DFT results

[r2SCAN meta-GGA] In7Sn (Fm-3m): reflectance (450 nm) = 89 %, reflectance (550 nm) = 89 %, reflectance (633 nm) = 89 %, reflectance (650 nm) = 89 %
[r²SCAN+rVV10] Y3TeBr7 (Cm): electrons per atom (filled shells, Y 4d) = 1.7, electrons per atom (filled shells, Te 5s) = 1.8, band centre from the valence band top (filled shells, Te 5s) = -9.12 eV, electrons per atom (filled shells, Te 5p) = 4.5, band centre from the valence band top (filled shells, Te 5p) = -0.44 eV, electrons per atom (filled shells, Br 4p) = 5.4
[r²SCAN+U] Ba2CuF6 (Cmce): quadrupole coupling size (Cu) = 106 MHz, highest NQR line (Cu) = 53.9 MHz
[r2SCAN meta-GGA] Co3Ni2 (R-3m): shear modulus = 105 GPa, Young's modulus = 271 GPa, Poisson ratio = 0.29, density = 9.17 g/cm³, hydrostatic bulk modulus = 218 GPa, universal anisotropy index = 1.3
[r²SCAN+rVV10] ZrSn2O4 (I4/mmm): net magnetic moment = 0.00 μB/atom
[r²SCAN + spin-orbit coupling] CrV5O12 (C2): orbital moments (spins along [1 0 −3], Cr) = -0.029 μB, orbital moments (spins along b, Cr) = -0.029 μB
[r2SCAN meta-GGA] ErPtIn (P-62m): field gradient Vzz (In) = 4.38 ×10²¹ V/m², field gradient's asymmetry (In) = 0.77, quadrupole coupling size (In) = 81.8 MHz, highest NQR line (In) = 12.9 MHz
[r2SCAN meta-GGA] Ca6Zn5Ga (Cmmm): calculated band gap = 0.00 eV
[r2SCAN meta-GGA] Ba2YbTaO6 (Fm-3m): electrons per atom (filled shells, Ba 5p) = 5.9, band centre from the valence band top (filled shells, Ba 5p) = -11.27 eV, electrons per atom (filled shells, Yb 5d) = 1.4, band centre from the valence band top (filled shells, Yb 5d) = -3.13 eV, electrons per atom (filled shells, Yb 4f) = 13, band centre from the valence band top (filled shells, Yb 4f) = -1.32 eV
[HSE06 hybrid DFT] Ni2PdO4 (Cmmm) (remark: not the ground state): shear modulus (Hill average) = 73.24 GPa, Young's modulus (Hill average) = 188.1 GPa, highest zone-centre vibration of the computed cell = 633.6 cm⁻¹, largest spin moment on one atom = 1.777 μB, Poisson's ratio (Hill average) = 0.284, longitudinal speed of sound in a polycrystal = 6.178 km/s
[r²SCAN+rVV10] amorphous Sb17Ge5Se58Te20 (remark: a learned potential made the glass): harmonic heat capacity (100 K) = 0.199 J/(g K), harmonic heat capacity (150 K) = 0.228 J/(g K), harmonic heat capacity (200 K) = 0.241 J/(g K), harmonic heat capacity (250 K) = 0.247 J/(g K), harmonic heat capacity (300 K) = 0.251 J/(g K), harmonic heat capacity (400 K) = 0.255 J/(g K)
[r²SCAN+U] Cu3Mn2O8 (P-1): electron density of states mass = 6.5 m_e, effective density of conduction states at 300 K = 4.1e+20 per cm³, distance to the next conduction band of its spin = 0.08 eV, hole mass = 4.7 m_e, hole density of states mass = 7.3 m_e, effective density of valence states at 300 K = 4.9e+20 per cm³
[PET-OMat-S (machine-learned potential)] LiSc4Ir2 (R-3m): volume = 19.3 Å³/atom
[r2SCAN meta-GGA] Mg3RhGa (Pmmn): mean Bader basin volume (Mg) = 7.0 Å³, mean Bader basin volume (Rh) = 36.9 Å³, mean Bader basin volume (Ga) = 33.5 Å³
[DFT-LDA] antiperovskite Ca3SnO, under uniaxial strain of +1.5% in the [111] direction: energy relative to the unstrained cell = 1.833 meV/atom, uniaxial stress, positive in tension = 1.970 GPa
[r2SCAN meta-GGA] HfNi7P2 (I4/mmm): nearest neighbours (Ni–P) = 2.24 Å, nearest neighbours (Hf–Ni) = 2.60 Å
[r2SCAN meta-GGA] Sr8V6O19 (Pmmm), Vac_V^0 center, V-rich growth conditions: formation energy = 2.71 eV
[r²SCAN+U] Y2MnGe4O12 (Cmme) (remark: without LO-TO splitting): highest zone-center phonon frequency = 844 cm-1
[HSE06 hybrid DFT] Pb2AlNbO6 (Fm-3m), under uniaxial strain of -1.2% in the [110] direction: calculated smallest direct gap = 3.702 eV, hole mass (harmonic mean over directions) = 0.415 m_e, energy relative to the unstrained cell = 1.547 meV/atom, uniaxial stress, positive in tension = -3.226 GPa
[r²SCAN+rVV10] Sb4SeS (P-1): lowest optical phonon at the zone centre (negative if imaginary) = 33.27 cm⁻¹
[r2SCAN meta-GGA] Nb6RuAu (Pm-3) (remark: metallic, and in good metals electrons carry most of the heat): electronic thermal conductivity by Wiedemann Franz at 300 K = 13 W/(m K), bulk over shear modulus = 2.38, longitudinal sound speed = 5.64 km/s, transverse sound speed = 2.93 km/s, mean sound speed = 3.28 km/s, Debye temperature = 377 K, minimum lattice thermal conductivity = 0.95 W/(m K)
[DFT (PBEsol)] ZrPtNiCu (Pmmm) (remark: without LO-TO splitting): highest zone-center phonon frequency = 227 cm-1
[DD-RSH-CAM] ordered InAs0.5P0.5 (P-4m2), O_P center: transition level above valence band (+1/0) = 0.90 eV, transition level below conduction band (+1/0) = 0.03 eV
[r²SCAN+rVV10] K2NaInP2 (Ibam): mean phonon frequency (K) = 104 cm-1, mean phonon frequency (Na) = 179 cm-1, mean phonon frequency (In) = 119 cm-1, mean phonon frequency (P) = 211 cm-1